DFT results

| Crystal | Space group | System | Theory | Remark | Result |
|---|---|---|---|---|---|
| cubic CuPtSb | F-43m, #216 | - | r²SCAN+SOC | - | mean density of states in a window of roughly ±0.4 eV centred on E_F 0.465 states/eV per atom |
| tetragonal RbLaTiO4 | P4/nmm, #129 | - | r2SCAN meta-GGA | - | effective hole mass parallel to the ab plane 6.2 mₑ; hole effective mass along c 21 mₑ |
| orthorhombic BaAu2HfS4 | I222, #23 | - | r2SCAN meta-GGA | - | average electron effective mass 0.54 mₑ |
| YRhC2 | C2 | - | HSE06 hybrid DFT | - | V/N 13.2 A^3/atom |
| monoclinic Y6Bi2SbSe3 | C2/m, #12 | - | r²SCAN+rVV10 | - | ε′(633 nm) 5.4; ε_2 at 633 nm 6.6 |
| tetragonal Mn2Ni9Bi | P4/mmm, #123 | - | r2SCAN meta-GGA | - | abs(m_spin) on Mn (SOC) 3.57 μB; spin contribution to the total magnetic moment with SOC 12.24 μB per formula unit |
| BaAg2SiSe4 | I-42m | - | r²SCAN+SOC | The undoped crystal's own electrons and holes change the coefficient by 10 μV/K or more up to 10¹⁸ per cm³ at 900 K, and the second set's often at heavier doping and lower temperature too. Those values hang on the gap, and on giving electrons and holes the same relaxation time. r2SCAN usually makes a gap too narrow. HSE06 gives these bands a gap of 1.21 eV | undoped thermopower S at 600 K with relaxation time inversely proportional to the DOS -528 μV K⁻¹; undoped thermopower S at 900 K with relaxation time inversely proportional to the DOS -375 μV K⁻¹ |
| orthorhombic ordered K0.75Li0.25Ge | Pnma, #62 | start: r²SCAN | GW (G₀W₀@r²SCAN) | - | theoretical bandgap 2.08 eV |
| tetragonal AgCuHgSnS4 | I-4, #82 | - | r2SCAN meta-GGA | - | E_f -0.35 eV atom⁻¹ |
| tetragonal MgHfN2 | I41/amd, #141 | - | G₀W₀@r²SCAN (with r²SCAN's spin-orbit coupling added) | - | theoretical minimum direct band gap (G0W0+SOC) 1.86 eV; theoretical direct QP gap minus fundamental QP gap (G_0W_0, SOC included) 0.00 eV |
| orthorhombic BaSrMgTe3 | Pnma, #62 | evaluated at temperature T = 600 K | r²SCAN+rVV10 | - | lattice heat conductivity 0.57 W/mK; κ_L (isotopically pure) 0.58 W/mK; lattice thermal conductivity at a crystallite size of 100 nm 0.53 W/mK; phonon thermal diffusivity D_ph 0.50 mm²/s; volumetric heat capacity at constant volume 1.16 MJ/(m³ K); heat-capacity-weighted mean anharmonic linewidth relative to frequency (%) 4.3 |
| tetragonal ScAgIn2 | P4/mmm, #123 | - | r2SCAN meta-GGA | - | Sc-site V_zz -0.12 ×10²¹ V/m²; (V_xx − V_yy)/V_zz at the Sc site 0.00; Sc quadrupolar coupling magnitude 0.632 MHz; maximum scandium nuclear quadrupole resonance (NQR) frequency 0.135 MHz; Ag-site V_zz 1.75 ×10²¹ V/m²; (V_xx − V_yy)/V_zz at the Ag site 0.00 |